compound	functional	unit cell volume (Z = 4) [Å³]	volume per atom [Å³]
L21 TmAg2In	r2SCAN+rVV10	329.0	20.56